Calculations on LaSe3 (space group Cmcm) with r2SCAN+rVV10 yield a unscreened plasma energy of free electrons of 6.31 eV, a least unscreened plasma energy over polarisations of 0.43 eV, a lowest plasmon of 8.44 eV, a plasmonic quality −ε1/ε2 at 633 nm of 3.0 and a sunlight absorbed by an opaque piece of 38 %.